At the PET-MAD-S 1.6+D3(BJ) (machine-learned potential) level, BiSbSe2Te (Cm) shows a volume of the unit cell (Z = 2) of 297.3 Å³ and a volume per atom of 29.73 Å³. According to r2SCAN+D3(BJ)-ATM, Cd2SiS4 (I-42m, #121) has a volume of the unit cell of 340.3 Å³, a number of atoms in the cell of 14 and a volume per atom of 24.30 Å³. According to GGA-PBE, CdGeN2 (P3m1, #156) has a volume of the unit cell (Z = 1) of 56.21 Å³. At the GGA-PBE level, Fe5Mn3 (Im-3m, #229) shows a volume of the unit cell (Z = 2) of 180.5 Å³.